Computed values

tetragonal Ta₅Si₃(110)/rhombohedral AlF₃(011̄2) stack | r2SCAN+rVV10 with HSE06 band edges (remark: this method failed a lab check: a barrier's change between two metals on one substrate) | n-type SBH: 2.53 eV | p-type SBH: 8.22 eV
Pd-Au-Ga compound Pd₂AuGa₂ (#127) | r²SCAN | ρλ along the worst axis: 15.3 ×10⁻¹⁶ Ω m²
BaMgPF (#129) | GGA-PBEsol | formation energy per atom: -2.09 eV per atom
cesium lithium cadmium chloride (CsLiCd₂Cl₆) (#15) | r2SCAN+rVV10 | electric field gradient (EFG) Vzz at cesium nuclei: 6.75 ×10²¹ V/m² | η of the EFG at Cs: 0.35 | Cs NQCC (absolute value): 0.560 MHz | Cs NQR frequency ν_NQR (highest line): 0.119 MHz | electric field gradient (EFG) Vzz at lithium nuclei: 0.034 ×10²¹ V/m² | η of the EFG at Li: 0.43
Ti3Co4Ga (P4/mmm) | r²SCAN | mass per unit volume: 7.26 g/cm³ | ΔE vs. competing phases: 27 meV atom⁻¹ | cohesive energy: 4.91 eV per atom | N(EF): 0.36 per eV per atom
TlH4Cl (C2/m) | r2SCAN+rVV10 | average atomic basin volume of thallium from Bader analysis: 32.1 Å^3 | average atomic basin volume of hydrogen from Bader analysis: 8.7 Å^3 | average atomic basin volume of chlorine from Bader analysis: 32.5 Å^3
C14H12N2Se4 (P-1), at 2 GPa | EV93 | calculated band gap Eg: 0.37 eV
tungsten molybdenum sulfide (W₃MoS₈) (#44), at p = 2 GPa | r2SCAN+rVV10 | mean atomic volume: 17.4 A^3/atom
Zr4TiCu (P4/mmm) | WC | density of electronic states g(E) within roughly 0.2 eV on either side of the Fermi level: 1.291 states/eV per atom
NaYS2 (R-3m) | r²SCAN | specific heat capacity at constant volume cV (T = 298 K): 0.526 J/(g K)
hexagonal MoSe₂(0001) covered by B2 PrMg(100) | r2SCAN+rVV10 | d_min (film–substrate): 2.95 Å | interface dipole potential: -1.79 eV
cesium uranium molybdenum oxide (Cs₂U₃MoO₁₂) (#166) | HSE | highest Mo on-site moment magnitude within atom-centered spheres: 1.00 Bohr magnetons
lanthanum silver fluoride (LaAg₂F₆) (#12) | r²SCAN (remark: elastically unstable) | elastic constant C46: 4.4 GPa
Sc6CoAl3 (P21/m) | r²SCAN | electric field gradient (EFG) Vzz at cobalt nuclei: -2.39 ×10²¹ V/m² | η of the EFG at Co: 0.43 | Co NQCC (absolute value): 24.2 MHz | Co NQR frequency ν_NQR (highest line): 5.09 MHz
La-Ga compound La₁₃Ga₂ (#2) | r²SCAN | formation energy per atom: -0.16 eV per atom
La4PtIn (F-43m) | r²SCAN | number of interstitial electrons per formula unit: 0.04
strontium iron oxide (SrFe₂O₄) (#62), element: Sr | harmonic phonons in HSE06 (as a correction to r2SCAN's, with PBEsol+U's Born charges) | lowest HSE06 optical phonon frequency at Γ (negative if imaginary): 77 cm^-1 | ω_max(Γ) (HSE06, no LO-TO splitting): 615 cm^-1 | phonon ω_min over cell-doubling q (HSE06, < 0 if imaginary): 56 cm^-1 | wavenumber of the largest imaginary mode at the HSE06 level (written as negative, 0 if absent): 0 cm^-1 | highest phonon wavenumber from the HSE06 hybrid functional: 625 cm^-1 | ⟨ωph⟩ (HSE06): 321 cm^-1
Mg₂ZnCdHf₂O₈ (#44), using the Mg₂ZnCdPt₂O₈ cell parameters | SevenNet-l3i5 (machine-learned potential) | frequency of the lowest Γ-point optical mode (negative values denote imaginary frequencies): 71.58 cm^-1
double perovskite Ba2YSbO6 (Fm-3m), Si on Sb's site | r2SCAN with HSE06 band edges (remark: further charges may be stable) | zero-phonon line for electron capture in charge state 0: 4.31 eV | Franck–Condon relaxation energy on electron trapping by the 0 charge state: 1.20 eV | mean energy of the phonons coupled to electron capture by a center of charge 0: 60 meV | Huang–Rhys factor (lower bound) for electron capture in the 0 charge state: 20.1 | classical electron capture barrier ΔEb (initial charge 0): 2.01 eV | emission peak energy for radiative electron capture in charge state 0: 3.11 eV
L12 ScRh₃(100)/orthorhombic YCuS₂(100) stack | r2SCAN+rVV10 with HSE06 band edges (remark: this method failed a lab check: a barrier's change between two metals on one substrate) | n-type SBH: 0.98 eV | p-type SBH: 1.67 eV
palladium telluride (PdTe₂) (#62) | r2SCAN+rVV10 | N(EF) including spin-orbit coupling: 0.41 per eV per atom
TlSe-type InGaSe₂ | r2SCAN + spin-orbit coupling (remark: The undoped crystal's own electrons and holes change the coefficient by 10 μV/K or more up to 10²⁰ per cm³ at 300 K, up to 10²⁰ at 600 K and up to 10²⁰ at 900 K, and the second set's often at heavier doping and lower temperature too. Those values hang on the overlap, and on giving electrons and holes the same relaxation time. r2SCAN can close a real gap. HSE06 gives these bands a gap of 0.10 eV) | intrinsic σ/τ at 300 K: 3.8 ×10¹⁸ per Ω m s | intrinsic σ/τ at 600 K: 6.5 ×10¹⁸ per Ω m s | intrinsic σ/τ at 900 K: 9.7 ×10¹⁸ per Ω m s
Mg-Zn-In compound Mg₂ZnIn (#65) | vdW-DF3-opt1 | calculated band gap Eg: 0.00 eV
AlSbO4 (Cmmm) | r²SCAN | elastic constant C44: 159 GPa | elastic constant C55: 120 GPa | elastic constant C66: 68.7 GPa
silver zinc fluoride (Ag₂ZnF₄) (#61) | r²SCAN | net spin moment: 0.00 μB/atom
KTl₃(SeO₃)₂ (#12) | r²SCAN | Bader partial charge averaged over K sites: 0.87 e | Bader partial charge averaged over Tl sites: 0.76 e | Bader partial charge averaged over Se sites: 1.95 e | Bader partial charge averaged over O sites: -1.18 e
barium tungsten molybdenum oxide (Ba₂WMoO₈) (#82) | r²SCAN | Mo–O nearest-neighbor distance: 1.77 Å | W–O nearest-neighbor distance: 1.78 Å | Ba–O nearest-neighbor distance: 2.74 Å
AgPbAsO₄ (#2) | r2SCAN shifted to the HSE06 gap | refractive index n (λ → ∞): 2.06 | high-frequency relative permittivity: 4.25 | refractive index at 589 nm: 2.13 | long-wavelength birefringence: 0.057 | birefringence (λ = 589 nm): 0.072 | Abbe number (νd): 22
zirconium manganese boride (ZrMnB₄) (#55) | r²SCAN | PDOS(EF) of zirconium 4d orbitals per eV per atom of Zr: 0.31 | PDOS(EF) of manganese 3d orbitals per eV per atom of Mn: 0.82 | PDOS(EF) of boron 2p orbitals per eV per atom of B: 0.078
β-NaVO₃ | r²SCAN | average electron effective mass: 5.80 m_0
calcium cobalt nickel germanide (CaCoNiGe₂) (#119), (100)-oriented surface, d_slab = 4.0 Å | optB88-vdW | calculated band gap Eg: 0.00 eV
Rh₄Sb₄SeS₃ (#146), biaxial ε∥ = +1.5%, (0001) plane | GLLB-SC | calculated band gap Eg: 1.07 eV